* Mn-Au compound MnAu4 (space group I4/m, #87), (110) surface plane, top layer Au, then Au and Mn: r2SCAN tensile surface stress averaged over directions 1.4 N/m
* Cu2ZrTe3 (copper zirconium telluride) (space group C2/m, #12), (010) surface plane, top layer Cu2ZrTe3, then Cu2ZrTe3: r²SCAN+rVV10 tensile surface stress averaged over directions 0.1 N/m